DFT results

At the r2SCAN meta-GGA level, Ni13La3B2 (P6/mmm, No. 191) shows a unit cell volume (18 atoms) of 238.9 Å³. According to PET-OMat-S (machine-learned potential), Zr2HfMg3N6 (C2/m, No. 12) has a unit cell volume (24 atoms) of 276.7 Å³. According to SevenNet-l3i5 (machine-learned potential), V3Ti (P4/nmm, No. 129) has a unit cell volume (Z = 2) of 114.0 Å³ and a volume per atom of 14.26 Å³. At the r2SCAN meta-GGA level, YZr2Si2 (I4/mmm) shows a unit cell volume of 211.0 Å³ and a number of atoms in the cell of 10. At the GGA-PBE level, BiAu2SbTe4 (Cc, No. 9) shows a unit cell volume (Z = 4) of 1000 Å³ and a volume per atom of 31.26 Å³. At the r2SCAN meta-GGA level, blue gold (In2Au) shows a unit cell volume (Z = 4) of 283.8 Å³ and a volume per atom of 23.65 Å³. At the r2SCAN+rVV10 level, Ce2Te5 (Cmcm, No. 63) shows a unit cell volume of 876.4 Å³ and a number of atoms in the cell of 28. At the r2SCAN meta-GGA level, NaMg2Al6VSi6O19(BO3)3(OH)3 (Cm) shows a unit cell volume of 1050 Å³ and a number of atoms in the cell of 106.